DFT results

At the r2SCAN level, EuNi₂B₂C (space group No. 139) shows a DOS at E_F of 0.59 per eV per atom.

At the r2SCAN level, Ba₈SrB₆N₁₂ (space group No. 221) shows a magnetic moment per atom of 0.00 μB/atom.

At the HSE06 + spin-orbit coupling level, conduction electrons in cotunnite-type ThS₂ shows a maximum power factor per unit relaxation time (PF/τ) at 300 K of 3.5 ×10¹⁰ W/(m K² s), a maximum power factor per unit relaxation time (PF/τ) at 600 K of 9.3 ×10¹⁰ W/(m K² s) and a maximum power factor per unit relaxation time (PF/τ) at 900 K of 16 ×10¹⁰ W/(m K² s).

At the HSE06 level, a Ba substitutional on Zr (BaZr) in monoclinic ZrO₂ (space group No. 14) shows a metastable (-/2-) thermodynamic transition level above the valence band edge of 1.44 eV and a metastable (-/2-) thermodynamic transition level below the conduction band edge of 3.76 eV.

According to r2SCAN, SrCuPF (space group No. 129) (at the lattice parameters of SrCuAsF) has a wavenumber of the lowest-lying optical phonon at the Brillouin zone centre (negative if imaginary) of 76.82 cm^-1.

At the r2SCAN level, the (100) surface of BaLa₄Cu₄FeO₁₃ (space group No. 83) (outermost layer half a layer of Ba, subsurface CuO) shows a WF of 3.70 eV.

At the r²SCAN+rVV10 level, the (021) surface of SmSnBi (space group No. 63) shows a γ_surf of 0.92 J/m².

At the PET-MAD-S 1.6 (machine-learned potential) level, ZrSeS (space group P-4m2) shows a V/N of 25.2 Å³/atom.